Calculated properties

Formula	Space group	System	Functional	Remark	Result
Ba3O2(AsO4)	Cmc2_1	-	r2SCAN meta-GGA	-	mean Bader basin volume (Ba) 26.1 Å³; mean Bader basin volume (As) 8.3 Å³; mean Bader basin volume (O) 18.5 Å³
TaW2	Fmmm	-	r2SCAN meta-GGA	-	mean Bader charge (Ta) 0.47 e; mean Bader charge (W) -0.23 e
La2Ni3InSi4	P-4m2	-	r2SCAN meta-GGA	-	energy of formation -0.69 eV/atom
Rb5RhTeO2	P4/mmm	same cell size and shape as Rb5RhSeO2	DD-r2SCANH	-	net moment 0.22 μB/atom
BaSrO2	P-6m2	(11-20) facet, 5.5 Å thick layer	rigid-ion Morse (force field)	-	surface energy 1.00 J/m2
MnZnSi	P4/nmm	-	DFT (PBEsol)	not the ground state	volume 13.3 Å³/atom
PaU2S6	Immm	-	r2SCAN meta-GGA	-	sizes of spin moments (with spin-orbit coupling, Pa) 0.26 μB; sizes of spin moments (with spin-orbit coupling, U) 2.05 μB; net spin moment (with spin-orbit coupling) 4.67 μB per formula unit
Ba2SrIr	Cmcm	-	r2SCAN+rVV10	-	energy of formation -0.14 eV/atom
Cu5NiSb2	I4/mmm	-	DFT-LDA	doubtful: it includes the strain energy of another functional's geometry	energy of mixing from Ni3Sb and Cu3Sb in the Pm-3m structure 4.794 meV/atom
C10H4N2S4	P2_1/c	-	r2SCAN+rVV10	-	electron density of states mass 5.8 m_e; effective density of conduction states at 300 K 3.5e+20 per cm³; distance to the next conduction band 0.00 eV; hole mass 22 m_e; hole density of states mass 15 m_e; effective density of valence states at 300 K 1.5e+21 per cm³
Ag2MnAsSe4	I-4	-	r2SCAN+rVV10	-	mean Bader basin volume (Ag) 23.4 Å³; mean Bader basin volume (Mn) 15.0 Å³; mean Bader basin volume (As) 20.7 Å³; mean Bader basin volume (Se) 30.6 Å³
LaAg4Cd8	I4/mcm	-	DFT (PBEsol)	-	density 8.79 g/cm³; energy above competing phases 59 meV/atom; states at Fermi level 0.50 per eV per atom
Zn3In2O6	P1	-	r2SCAN meta-GGA	-	shear modulus 45.6 GPa; Young's modulus 124 GPa; Poisson ratio 0.36; density 6.26 g/cm³; hydrostatic bulk modulus 144 GPa; universal anisotropy index 0.15
CuAuZn4	C2/m	-	r2SCAN meta-GGA	-	field gradient Vzz (Cu) 1.93 ×10²¹ V/m²; field gradient's asymmetry (Cu) 0.50; quadrupole coupling size (Cu) 10.3 MHz; highest NQR line (Cu) 5.35 MHz; field gradient Vzz (Zn) 4.10 ×10²¹ V/m²; field gradient's asymmetry (Zn) 0.16
IrF3	Fd-3m	-	r2SCAN meta-GGA	-	bulk over shear modulus 1.58; longitudinal sound speed 3.45 km/s; transverse sound speed 2.02 km/s; mean sound speed 2.24 km/s; Debye temperature 259 K; minimum lattice thermal conductivity 0.63 W/(m K)
CsGaSiO4	P6_3	-	HSE06 hybrid DFT	-	calculated band gap 6.02 eV
InGaO3(11-20) grown on Ge(110)	-	-	r2SCAN+rVV10	-	work of separation 1.41 J/m²; shortest distance across 1.84 Å; interface dipole -0.839 eV
Ti2VSe4	C2/m	-	r2SCAN meta-GGA	-	mean electron mass 2.60 m_e
Cd2PtO4	Pbam	same cell size and shape as Ca2PtO4	DFT (PBEsol)	-	calculated smallest direct gap 0.399 eV
La2Pt3Ga6	P-62m	-	r2SCAN meta-GGA	-	field gradient Vzz (La) -7.86 ×10²¹ V/m²; field gradient's asymmetry (La) 0.00; quadrupole coupling size (La) 39.1 MHz; highest NQR line (La) 8.39 MHz
burpalite (Na2CaZrSi2O7F2)	-	F vacancy, Wyckoff position 4e at (0.13, 0.61, 0.52)	r2SCAN with HSE06 band edges	further charges may be stable	unpaired electrons (charge +1) 0.00; unpaired electrons (charge 0) 1
RbPO3	P21/c	-	r2SCAN meta-GGA	-	mean electron mass 0.53 m_e
Ge2SeTe	Pmc2_1	freestanding sheet, thickness of 2 layers	rev-vdW-DF2	-	cleavage energy 0.42 J/m2
LiBaInO3	P21/m	-	r2SCAN meta-GGA	-	nearest neighbours (Li–O) 1.90 Å; nearest neighbours (In–O) 2.14 Å; nearest neighbours (Ba–O) 2.72 Å
NiAs-type AuSn	-	+3% axial strain in the [1-100] direction	HSE06 hybrid DFT	-	lowest optical phonon at the zone centre (negative if imaginary) 49.19 cm⁻¹
SrCaSb	I4/mmm	holes	r2SCAN with spin–orbit coupling	The undoped crystal's own electrons and holes change the coefficient by 10 μV/K or more up to 10¹⁸ per cm³ at 300 K, up to 10²⁰ at 600 K and up to 10²¹ at 900 K, and the second set's often at heavier doping and lower temperature too. Those values, of which some even have their sign reversed, hang on the gap, and on giving electrons and holes the same relaxation time. r2SCAN usually makes a gap too narrow	highest power factor over relaxation time (300 K) 12 ×10¹⁰ W/(m K² s); highest power factor over relaxation time (600 K) 16 ×10¹⁰ W/(m K² s)
Ti2TaSi2	P4/mbm	-	r2SCAN meta-GGA	-	bulk modulus 175 GPa
Ba3SbAs	P2_1/c	-	r2SCAN+rVV10	-	mean Bader charge (Ba) 1.25 e; mean Bader charge (Sb) -1.88 e; mean Bader charge (As) -1.88 e
Sc8RuAg2	C2/m	-	r2SCAN meta-GGA	-	plasma frequency 1.02 eV; rms Fermi velocity 1.76 ×10⁵ m/s; resistivity times mean free path 91.1 ×10⁻¹⁶ Ω m²; lowest plasma frequency 0.81 eV; highest plasma frequency 1.12 eV; resistivity times mean free path along best axis 74.4 ×10⁻¹⁶ Ω m²
In4As3P	Pmm2	-	a search for surface states (r2SCAN+rVV10)	may differ on a face or cut of like energy	calculated reach of empty surface states into the gap 0.00 eV; calculated reach of filled surface states into the gap 0.00 eV; calculated part of the gap that surface states fill 0.00 eV
Sr2Sc2Si2O	I4/mmm	O 1s XPS peak	HSE06 hybrid DFT	The crystal has few states at the Fermi level, so the lifted electron may raise that level in the supercell, and the energy with it. In r2SCAN such crystals' lines lay up to 0.8 eV above those with the electron taken out	binding energy from the Fermi level 530.33 eV
spinel CuV2S4	-	-	HSE06+D3	-	spin moment of Cu 0.09 μB; spin moment of V 1.64 μB